Computed values

With DFT-r2SCAN, we obtain for KLaNaNbO₅ (P4/nmm, no. 129) (for T = 300 K) a lattice thermal conductivity of 2.8 W/(m K), a κ_lat without phonon-isotope scattering of 2.8 W/(m K), a lattice thermal conductivity at a grain size of 100 nm of 2.1 W/(m K), a lattice thermal diffusivity α_L of 1.3 mm²/s, a ρc_v of 2.19 MJ/(m³ K) and a specific-heat-weighted anharmonic phonon linewidth in percent of frequency of 4.4.
With r2SCAN+rVV10, we obtain for Y5AsTe4 (I4/mmm) an electronic density of states N(E_F) with SO coupling of 0.40 per eV per atom.
Calculations on SrIrRhB2 (I-4m2) with vdW-DF3-opt2 yield a volume of 16 Å³/atom.
With r2SCAN+rVV10, we obtain for melt-quenched amorphous 59.7HfO₂-10.5Al₂O₃-21SiO₂-8.8SrO (mol%) (remark: a learned potential made the glass) a density ρ of 6.715 g/cc, a modulus of elasticity of 126.484 GPa, an avg. CN of cations of 5.578, an average distance between bonded atoms of 2.043 angstrom and an energy of formation of -3.471 eV/atom.
With DFT-HSE06, we obtain for Ga5N2PAs2 (R3m) (on the lattice of Al5N2PAs2) a DOS near E_F (about ±0.2 eV) of 0.052 states/eV per atom.
Calculations on CaAg2La (Fm-3m) (on the lattice of CaMg2La) with DFT-r2SCAN yield a theoretical band gap E_g of 0.0 eV.
Calculations on a-Si₀.₈Ta₀.₂O₂.₁ in contact with 4H-SiC with r2SCAN with hybrid band edges (remark: a learned potential made the glass; this method failed a lab check: barrier for electrons) yield a conduction band discontinuity (Si₀.₈Ta₀.₂O₂.₁ minus 4H-SiC) of 1.92 eV.
With DFT-r2SCAN, we obtain for CuGeHo₃S₇ (P6₃, no. 173) a Fröhlich coupling constant α for electrons of 1.28, an electron polaron binding energy of 41 meV, an e⁻ polaron eff. mass of 0.83 m₀, a Fröhlich polaron coupling constant for holes of 1.59, a stabilisation energy of the hole polaron of 51 meV and a hole-polaron mass m_pol of 1.3 m₀.
Calculations on Ca₂RhZn₂ intermetallic (Immm, no. 71) with DFT-r2SCAN yield a V_zz at the Zn nucleus of 6.55 ×10²¹ V/m², an EFG asymmetry parameter η at the Zn site of 0.55, a modulus of the zinc nuclear quadrupole coupling e²Qq/h of 19.3 MHz and a highest Zn NQR frequency of 5.50 MHz.
Calculations on holes in Sr4Al6O12(SO4) (I-43m) with HSE06 + spin-orbit coupling yield a highest power factor normalised by the relaxation time at room temperature of 5.2 ×10¹⁰ W/(m K² s), a highest power factor normalised by the relaxation time at 600 K of 11 ×10¹⁰ W/(m K² s) and a highest power factor normalised by the relaxation time at 900 K of 14 ×10¹⁰ W/(m K² s).
Calculations on radium strontium bromide (RaSrBr₄) (R3̄m, no. 166) with r2SCAN+rVV10 yield a number of 4p electrons per bromine atom in filled states of 5.8 and a Br 4p-band center vs. VBM (occupied states) of -1.27 eV.
With DFT-r2SCAN, we obtain for yttrium aluminum telluride (Y₅Al₂Te) (I4/mcm, no. 140) a Drude plasma energy ħΩ_p of 1.92 eV, an RMS Fermi velocity of 2.10 ×10⁵ m/s, an interconnect figure of merit ρλ of 30.0 ×10⁻¹⁶ Ω m², a lowest plasma frequency ω_p of 1.81 eV, an ω_p,max of 1.97 eV and a ρλ along the most favorable axis of 28.8 ×10⁻¹⁶ Ω m².
With DFT-HSE06, we obtain for SrLa3Mg4 (P4/mmm) a formation enthalpy of -0.1 eV/atom.
With DFT-HSE06, we obtain for CuInSe₄Si (I4̄, no. 82) a theoretical band gap E_g of 2.2 eV.
Calculations on BiKO₅S (I4̄, no. 82) with DFT-HSE06 yield a theoretical minimum direct band gap of 3.59 eV and a theoretical energy gap including spin-orbit interaction of 3.34 eV.
With optB88-vdW, we obtain for zirconium niobium carbide (ZrNb₃C₄) (Pm3̄m, no. 221) a DOS near E_F (about ±0.2 eV) of 0.354 states/eV per atom.